Computed values

Formula & Symmetry & Functional & Result \\
\hline
AuSbSe & No. 12 & PBEsol & unit cell volume (Z = 4) 298.9 Å³ \\
CdTiSO$_{6}$ & No. 163 & PBEsol & unit cell volume 193.3 Å³; number of formula units Z 2; volume per atom 10.74 Å³ \\
Ga$_{3}$AlN$_{2}$P$_{2}$ & No. 6 & PBEsol & unit cell volume 121.5 Å³; number of formula units Z 1; volume per atom 15.18 Å³ \\
SrCoO$_{6}$At & No. 149 & PET-MAD-S 1.6 (machine-learned potential) & unit cell volume 126.0 Å³; number of atoms in the cell 9; volume per atom 14.01 Å³ \\